Computed values

Within HSE06, C$_6$H$_9$KO$_8$ (No. 4) is found to have a calculated electronic band gap of 6.32 eV.
NaBaLaH$_6$ (No. 143) was studied in HSE06, where its calculated electronic band gap equals 3.62 eV.